DFT results

Cs2MnF6 (P-3m1), ε_biax = +2% in the (0001) plane / vdW-DF-cx / calculated band gap 2.4 eV
Ba10TiRu4O20 (Fmm2) / r²SCAN / electrons per atom (filled shells, Ba 5p) 5.9 / band centre from the Fermi level (filled shells, Ba 5p) -12.18 eV / electrons per atom (filled shells, Ti 3d) 2.0 / band centre from the Fermi level (filled shells, Ti 3d) -4.22 eV / electrons per atom (filled shells, Ru 4d) 5.9 / band centre from the Fermi level (filled shells, Ru 4d) -3.81 eV